| Compound | Method | Work of separation [J/m^2] | Shortest interfacial contact distance [angstrom] | Interface dipole potential [eV] |
|---|---|---|---|---|
| I-42m Ag2BaGeS4(001) on P4/nmm BaZrN2(001) | r2SCAN+rVV10 | 0.60 | 2.09 | 1.22 |